Computed values

We ran r2SCAN+rVV10 on ZrSb (P63/mmc) and found that its interband ε2 (3 eV) is 13 and its interband ε2 (5 eV) is 8.6.

When Cs6UO6 (R-3) is calculated with r2SCAN shifted to the HSE06 gap with spin–orbit coupling, the refractive index at 589 nm (across c) is 1.91 and the refractive index at 589 nm (along c) is 1.89.

We ran DFT-r2SCAN on Pb2TmSbO6 (R-3) and found that its elastic constant (C11) is 205 GPa, its elastic constant (C12) is 102 GPa, its elastic constant (C13) is 93.8 GPa, its elastic constant (C33) is 229 GPa, its elastic constant (C44) is 69.7 GPa and its elastic constant (C14) is -6.8 GPa.

We ran HISS on Sc3Ru2Ga (P4/mmm, tetragonal) and found that its computed band gap is 0.00 eV.

When LaAg5F8 (I-4m2, tetragonal) is calculated with DFT-r2SCAN (remark: signs depend on the cell's orientation), the second-harmonic coefficient (d31) is -1.33 pm/V.

We ran r2SCAN+rVV10 on Cs4CaGe3Br12 (Im-3m, cubic) and found that its distance to the next valence band is 1.15 eV.

When Y on the Ba site in Ba2CaF6 (Immm, orthorhombic) is calculated with r2SCAN with HSE06 band edges, the unpaired electrons (charge +1) is 0.00, the unpaired electrons (charge 0) is 1, the unpaired electrons (charge -1) is 0.00 and the unpaired electrons (charge -2) is 1.

When CaBiO3 (R3, rhombohedral) is calculated with r2SCAN+rVV10, the formation energy is -2.06 eV per atom.